Computed values

When Mn₃RhPd₁₂ intermetallic (space group P4/mmm, no. 123) is calculated with r2SCAN, the E_form is -0.26 eV atom⁻¹.

When La2ZrS5 (space group Pnma) is calculated with r²SCAN+D3, the E_form is -2.34 eV atom⁻¹.

We ran r²SCAN+rVV10 on C9H6CoN8O2 (space group C2) and found that its E_hull is 402 meV per atom, its crystal binding energy relative to isolated atoms is 5.02 eV atom⁻¹ and its theoretical density is 1.94 g/cm3.

We ran r2SCAN on Ba2Sr3Zn2 (space group Cmmm) and found that its C_abs/V of a small sphere in water (400–700 nm) is 46 μm²/μm³ and its C_abs/V of a small sphere in water (700–1350 nm) is 8.0 μm²/μm³.

When La2Pd4InSn (space group P-3m1) is calculated with r2SCAN (remark: metallic, and in good metals electrons carry most of the heat), the ratio of bulk modulus to shear modulus is 2.78, the longitudinal wave velocity is 3.89 km s⁻¹, the shear sound velocity is 1.92 km s⁻¹, the mean sound velocity v_m is 2.15 km s⁻¹, the Θ_D is 228 K and the minimum lattice contribution to the thermal conductivity is 0.55 W/(m·K).

When Sn₅SSe₄ (space group C2/m, no. 12) (at a pressure of 3 GPa) is calculated with r2SCAN, the R at 589 nm is 60.58 %, the n at 589 nm is 4.819, the 589 nm extinction coefficient is 3.877, the n at 193 nm is 0.930 and the 193 nm extinction coefficient is 1.688.

When Fe–Zr–Ni–B glass (69 at.% Fe, 13 at.% Zr, 11 at.% Ni and 7 at.% B) is calculated with r2SCAN (remark: a learned potential made the glass; this method failed its lab check), the vibrational contribution to the thermal conductivity at 300 K is 0.81 W/(m·K).

We ran r²SCAN+rVV10 shifted to the HSE06 gap on rubidium lanthanum neptunium telluride (Rb₂LaNpTe₄) (space group P2/m, no. 10) and found that its n(589 nm, E ⊥ ab) is 2.52, its refractive index n_b at 589 nm is 2.80 and its RI at 589 nm (along a) is 3.10.

We ran r²SCAN+rVV10 on the Pt(111) [Fm3̄m]/GaF₃(0001) [R3̄c] interface and found that its closest atomic contact across the interface is 2.16 Å and its interfacial dipole energy is -1.77 eV.

We ran r²SCAN+rVV10 on MgGeO₃ (magnesium metagermanate) (space group P2₁/m, no. 11) and found that its maximum phonon wavenumber is 931 cm⁻¹, its frequency of the uppermost LO branch as q → 0 is 931 cm⁻¹, its mean phonon frequency is 421 cm⁻¹, its first-moment Debye temperature is 808 K, its largest phonon band gap is 57 cm⁻¹ and its vibrational zero-point energy is 78.3 meV per atom.

When RuSn2 (space group I4/mcm) is calculated with PBEsol + SOC, the SC gap is 0.28 meV, the relative variation of the superconducting energy gap Δ is 110 %, the London penetration length is 47 nm, the SC coherence length (ξ) is 280 nm, the electronic specific heat coefficient γ including electron-phonon enhancement is 6.7 mJ/(K² mol of formula units) and the total DOS at the Fermi level (both spins) is 0.59 per eV per atom.

When MoZnAl₂ intermetallic (space group I4/mmm, no. 139) is calculated with r2SCAN, the elastic tensor component C11 is 265 GPa, the elastic tensor component C12 is 143 GPa, the elastic tensor component C13 is 59.2 GPa, the elastic tensor component C33 is 334 GPa, the elastic tensor component C44 is 112 GPa and the elastic tensor component C66 is 179 GPa.